First-principles data

InN3W (space group R3c, rhombohedral) (lattice fixed to that of YWN3) was studied in GGA-PBEsol, where its lowest q = 0 optical phonon frequency ν_opt (minus sign if imaginary) equals 111.4 1/cm, its mean high-frequency relative permittivity equals 13.13, its long-wavelength index of refraction (isotropic average) equals 3.624 and its optical anisotropy Δn (ne − no) equals -0.727.
Within r2SCAN+U, Ac2CuRuO6 (space group I4/m) is found to have a Cu-projected spin moment magnitude from a calculation with spin-orbit coupling of 0.59 Bohr magnetons and a Ru-projected spin moment magnitude from a calculation with spin-orbit coupling of 1.20 Bohr magnetons.
CLiMnO7S (space group P21, monoclinic) was studied in r2SCAN+U, where its density of states effective mass for electrons equals 24 m0, its effective density of states in the conduction band at 300 K equals 3e+21 cm⁻³, its E(next same-spin CB) − E(lowest CB) equals 0.01 eV, its valence-band hole effective mass equals 5.8 m0, its mdh* equals 8.0 m0 and its VB effective density of states at 300 K equals 5.6e+20 cm⁻³.
Within r2SCAN+rVV10, SbSeTe (space group C2/m, monoclinic) is found to have an atomic volume of 30.5 Å³ per atom.